With r²SCAN+SOC, we obtain for ZrMo<sub>3</sub>CN<sub>3</sub> (P3m1) a unit-cell volume (8 atoms) of 85.14 Å³.
Calculations on GeHfO<sub>4</sub> (F-43m) with MACE-MPA-0 (machine-learned potential) yield a unit-cell volume of 613.4 Å³ and a number of atoms in the cell of 24.
With r2SCAN meta-GGA, we obtain for Pt<sub>4</sub>AsP<sub>6</sub>N (P1) a unit-cell volume of 184.1 Å³, a number of atoms in the cell of 12 and a volume per atom of 15.34 Å³.
Calculations on Ba<sub>2</sub>PCl (R-3m) with PET-OMat-S (machine-learned potential) yield a unit-cell volume (hexagonal axes, 12 atoms) of 436.6 Å³ and a volume per atom of 36.38 Å³.
With GFN1-xTB (tight binding), we obtain for Ga<sub>3</sub>Al<sub>3</sub>P<sub>4</sub>As<sub>2</sub> (Pmm2) a unit-cell volume of 265.1 Å³ and a number of formula units Z of 1.
Calculations on Be<sub>7</sub>Cd<sub>8</sub>SnSi<sub>16</sub>As<sub>32</sub> (I-4) with HSE06 hybrid DFT yield a unit-cell volume (128 atoms) of 2801 Å³.
Calculations on RuAl (P4/mmm) with OFR2 yield a unit-cell volume of 26.37 Å³ and a number of atoms in the cell of 2.
Calculations on LiSrP (P63/mmc) with DFT-LDA yield a unit-cell volume of 124.5 Å³, a number of atoms in the cell of 6 and a volume per atom of 20.75 Å³.
With r²SCANh, we obtain for cubic Sc<sub>2</sub>O<sub>3</sub> (Ia-3) a unit-cell volume (80 atoms) of 946.4 Å³.
With LAK, we obtain for KDP-type NH<sub>6</sub>AsO<sub>4</sub> a unit-cell volume of 442.6 Å³ and a number of atoms in the cell of 48.
With DFT (PBEsol), we obtain for TaRhRu (P6<sub>3</sub>/mmc) a unit-cell volume of 89.02 Å³, a number of atoms in the cell of 6 and a volume per atom of 14.84 Å³.
Calculations on Mg<sub>3</sub>Nb<sub>2</sub>O<sub>8</sub> (I4<sub>1</sub>/a) with HSE06 hybrid DFT yield a unit-cell volume of 1175 Å³ and a number of atoms in the cell of 104.
With DFT (PBEsol), we obtain for Al3BAs2P2 (Cm) a unit-cell volume of 308.3 Å³ and a number of formula units Z of 2.
Calculations on Y<sub>2</sub>Ni (C2/m) with r2SCAN meta-GGA yield a unit-cell volume of 294.4 Å³ and a number of formula units Z of 4.
With HSE06 hybrid DFT, we obtain for Rb2NaIrCl6 (P-3m1) a unit-cell volume of 298.7 Å³ and a number of formula units Z of 1.
Calculations on Ag2CuPtO4 (P2/m) with r2SCAN meta-GGA yield a unit-cell volume of 105.1 Å³ and a number of formula units Z of 1.
Calculations on Si<sub>3</sub>C<sub>2</sub>Ge (Imm2) with DFT (PBEsol) yield a unit-cell volume of 156.4 Å³ and a number of atoms in the cell of 12.
With SevenNet-0 (machine-learned potential), we obtain for LiMnO<sub>2</sub> (Fddd) a unit-cell volume of 620.3 Å³, a number of formula units Z of 16 and a volume per atom of 9.691 Å³.
With r²SCAN+SOC, we obtain for YCu<sub>2</sub>Sn (Fm-3m) a unit-cell volume (16 atoms) of 286.0 Å³.
With r²SCAN+rVV10, we obtain for orthorhombic LaGaO<sub>3</sub> (Pnma) a unit-cell volume (20 atoms) of 235.0 Å³.
With DFT (PBE), we obtain for W (Im-3m) a unit-cell volume of 31.90 Å³ and a number of atoms in the cell of 2.
With PET-MAD-S 1.6 (machine-learned potential), we obtain for Zn<sub>3</sub>Se<sub>2</sub>Te (Imm2) a unit-cell volume (Z = 2) of 294.7 Å³ and a volume per atom of 24.56 Å³.
Calculations on SrSnBr<sub>6</sub> (Fm-3m) with DFT-LDA yield a unit-cell volume (Z = 4) of 1348 Å³.
Calculations on Ru2VO4F2 (P21/c) with r²SCAN+U yield a unit-cell volume (18 atoms) of 195.3 Å³.